According to r²SCAN+rVV10, a TaSi2 (0001)/MgB9N (0001) junction has a shortest distance across of 2.16 Å and an interface dipole of -0.05 eV.